Simulation summary

compound & space group & method & result \\
\hline
Ag2As3Li7 & #9 & r2SCAN+rVV10 & cell volume 713.8 Å³; number of formula units Z 4 \\
CdCs2F6Pd & #139 & r2SCAN meta-GGA & cell volume (Z = 2) 372.6 Å³ \\
CdS & P63/mmc & SevenNet-0 (machine-learned potential) & cell volume (Z = 2) 84.48 Å³ \\
Ti2Te2Se & R-3m & r2SCAN+rVV10 & cell volume (hexagonal axes, Z = 3) 351.4 Å³ \\
F3FeN & #123 & r2SCAN+U & cell volume (Z = 2) 121.9 Å³; volume per atom 12.19 Å³ \\
CuNiCo4 & F-43m & r2SCAN+rVV10 & cell volume 274.1 Å³; number of atoms in the cell 24 \\
Na6CSe & P-6m2 & GGA-PBEsol & cell volume 178.9 Å³; number of atoms in the cell 8; volume per atom 22.37 Å³ \\
AgLiNaSb & #186 & r2SCAN meta-GGA & cell volume 176.0 Å³; number of formula units Z 2 \\
CuPtAl2 & Cmmm & r2SCAN+SOC & cell volume 109.7 Å³; number of formula units Z 2 \\
ClCoMoO4 & #129 & r2SCAN+U+rVV10 & cell volume 231.6 Å³; number of formula units Z 2 \\
Bi3Li5MgYb & #107 & r2SCAN meta-GGA & cell volume 445.6 Å³; number of formula units Z 2 \\
BrCaO6Rh & #149 & MACE-MPA-0+D3(BJ) (machine-learned potential) & cell volume (Z = 1) 116.2 Å³ \\
CLi6S & #187 & MACE-MPA-0 (machine-learned potential) & cell volume (Z = 1) 96.43 Å³ \\
Ga3Ta & #139 & DFT-LDA & cell volume 119.7 Å³; number of atoms in the cell 8 \\
orthoferrite SmFeO3 & Pnma & BLYP & cell volume 245.6 Å³; number of atoms in the cell 20 \\
SnGeSi2O8 & C2 & GGA-PBE & cell volume (24 atoms) 390.4 Å³ \\